{"formula": "NdMg₂(100)/AlInAs₂(100) [zincblende (110)] stack", "xc": "r2SCAN+rVV10", "shortest distance across [Å]": 2.66, "interface dipole [eV]": -1.37}
{"formula": "ErAs(100)/InAs(100) stack", "xc": "r2SCAN+rVV10", "shortest distance across [Å]": 2.68, "interface dipole [eV]": -0.33}
{"formula": "Pm-3m ScPt3(100) on R-3c Al2O3(0001), fit 2", "xc": "r2SCAN+rVV10", "shortest distance across [Å]": 2.18, "interface dipole [eV]": 0.807}
{"formula": "Ni₂In₃(011̄1)/tetragonal BaTiO₃(100) stack", "xc": "r2SCAN+rVV10", "shortest distance across [Å]": 1.98, "interface dipole [eV]": -0.0236}
{"formula": "HfIr₃(100)/LaP(100) stack", "xc": "r2SCAN+rVV10", "shortest distance across [Å]": 2.35, "interface dipole [eV]": 1.71}
{"formula": "Fd-3m Bi2Ru2O7(100) on Pa-3 MgTe2(100)", "xc": "r2SCAN+rVV10", "shortest distance across [Å]": 2.73}
{"formula": "P-6m2 MoP(0001) on P-3m1 Ge2As2Te5(0001)", "xc": "r2SCAN+rVV10", "shortest distance across [Å]": 2.44, "interface dipole [eV]": -0.12}
{"formula": "Pm-3m FeCo(110) on P63/mmc Ti(0001)", "xc": "r2SCAN+rVV10", "shortest distance across [Å]": 2.48}